crystal & space group & method & remark & result \\
\hline
Ni4Cu & I4/mmm & DFT-PBEsol & another spin order may be lower & total magnetic moment 2.18 μB/formula unit \\
La5Pt2Sb & I4/mcm & DFT-r2SCAN & - & net magnetic moment 0.53 μB/formula unit \\
GdO(OH) & Pmn21 & r2SCAN+rVV10 & - & magnetic moment 0.00 μB per formula unit \\
ferruccite (NaBF4) & Cmcm & DFT-r2SCAN & - & magnetic moment 0.00 μB per formula unit \\
P4O8 & C2/c & DFT-r2SCAN & - & magnetic moment per formula unit 0.00 μB \\
Tm11Ir4In9 & Cmmm & DFT-r2SCAN & 4f moments left out & magnetic moment per formula unit 0.00 μB \\
BaB2Se4 & Cccm & r2SCAN+rVV10 & - & total magnetic moment 0.00 μB per formula unit \\
Heusler Co2MnSi & Fm-3m & r2SCANh & - & magnetic moment 5.0 μB per formula unit \\